Simulation summary

Formula, Symmetry, Case, Method, Result
In2Y3N5, "R-3m, No. 166", -, DFT (PBE), static relative permittivity 45.1
PtTa, "Cmcm, No. 63", -, DFT (PBE), bulk elastic modulus 236 GPa
TaW, P4/nmm, 4 + 4 superlattice, SevenNet-0 (machine-learned potential), mean atomic volume 17.2 Å^3/atom
Al2FeLi, "Fm-3m, No. 225", -, DFT (r2SCAN), calculated electronic band gap 0.00 eV